r2SCAN+rVV10 run on BiCa2Cs2Sb [P4mm, #99] finished: bulk modulus B = 19 GPa
DFT-r2SCAN run on AgBaGa2Ir [P4/mmm, #123] finished: bulk modulus B = 80 GPa
DFT-r2SCAN run on HfSc3 [Pmm2, #25] finished: bulk modulus B = 67 GPa
PBEsol+D3(BJ) run on ordered Cd0.5Hg0.5Se [P-4m2, #115] finished: bulk modulus B = 65 GPa